First-principles data

r2SCAN+rVV10 predicts that Hf2CBi2 (space group R-3m, rhombohedral) has a ρλ along the worst axis of 100 ×10⁻¹⁶ Ω m². PBEsol gives Ce2CuAgO2S2 (space group P21/m, monoclinic) (2 + 2 superlattice) an Ag–neighbour distance averaged over the 4 closest atoms of 2.658 Å. PBEsol+DMFT gives Ti2N2S (space group Cmc21, orthorhombic) a maximum PM-phase persistent d-shell moment of 0.000 μB and a largest equal-time local magnetic moment of any d shell of 1.339 μB. r2SCAN+rVV10 predicts that a cubic SiC2N4(100)/SiO2(001) [I-42d] junction has a d_min (film–substrate) of 1.62 Å and a dipole potential step across the interface of -1.99 eV. HSE06 gives C10H13N5OS (space group C2, monoclinic) a theoretical VBM–CBM gap of 3.99 eV. r2SCAN+U gives Li4MnTiW2O12 (space group P1) a total magnetic moment per atom of 0.00 μB/atom. r2SCAN gives V6AuSn (space group Amm2) a DOS at the Fermi level of 0.63 per eV per atom. r2SCAN+U gives CoSO4·H2O (space group C2/c) a principal EFG component V_zz at the Co site of -9.06 ×10²¹ V/m², a η of the EFG at Co of 0.93, a Co quadrupolar coupling constant C_Q (absolute value) of 92.0 MHz, a max. NQR freq. (Co) of 17.9 MHz, a principal EFG component V_zz at the H site of 3.22 ×10²¹ V/m² and a η of the EFG at H of 0.07.